P (space group R$\bar{3}$m, No. 166) / TASK / calculated bandgap energy: 3.76 eV [experimental value: P (black phosphorus, orthorhombic, Cmce): band gap 0.34 eV (direct, bulk, approximate)]